DFT results

| Compound | Space group | Method | Result |
|---|---|---|---|
| ZnHg$_2$Cd$_3$Se$_6$ | P3m1 | DFT (LDA) | cell volume V 322.4 Å³; number of formula units Z 1 |
| CeNiPN | P4/nmm | DFT (r2SCAN) | cell volume V 112.1 Å³; number of formula units Z 2; volume per atom 14.01 Å³ |
| LiSO$_3$F | C2/m | rVV10 | cell volume V (24 atoms) 303.7 Å³; volume per atom 12.66 Å³ |
| C$_2$H$_4$Sb$_4$ | Cc | r2SCAN+D3(BJ) | cell volume V 798.3 Å³; number of formula units Z 4 |
| AlGaPSb | P3m1 | DFT (PBEsol) | cell volume V 98.06 Å³; number of formula units Z 1 |
| AlHg$_2$PSe$_2$ | Cc | hybrid DFT (HSE06) | cell volume V 618.5 Å³; number of formula units Z 4; volume per atom 25.77 Å³ |
| Ir12Sn3Ge | P-42m | PET-OMat-S (machine-learned potential) | cell volume V 250.9 Å³; number of formula units Z 1 |
| In$_3$BP$_3$As | P3m1 | MACE-MPA-0 (machine-learned potential) | cell volume V 190.0 Å³; number of atoms in the cell 8 |
| AlCu$_2$Ni | P2/m | revTPSS | cell volume V 46.34 Å³; number of atoms in the cell 4; volume per atom 11.59 Å³ |
| Mg5O2Te3 | I-4m2 | HISS | cell volume V (20 atoms) 445.8 Å³ |
| SnAu$_3$Ag$_2$ | C2 | DFT (r2SCAN) | cell volume V (12 atoms) 220.5 Å³; volume per atom 18.37 Å³ |
| ZnCd$_4$S$_5$ | R3m | DFT (r2SCAN) | cell volume V (hexagonal axes) 725.4 Å³; number of formula units Z 3 |
| Lu3NiAl3Ge2 | P-62m | PET-OMat-S (machine-learned potential) | cell volume V (9 atoms) 166.0 Å³ |
| Zn$_3$CdSSe$_3$ | P3m1 | DFT (PBEsol) | cell volume V 183.1 Å³; number of formula units Z 1 |
| Pd$_4$Au | I4/mmm | EAM (force field) | cell volume V (10 atoms) 151.7 Å³; volume per atom 15.17 Å³ |
| Sn$_2$Rh | I4/mcm | DFT (r2SCAN) | cell volume V 237.0 Å³; number of formula units Z 4; volume per atom 19.75 Å³ |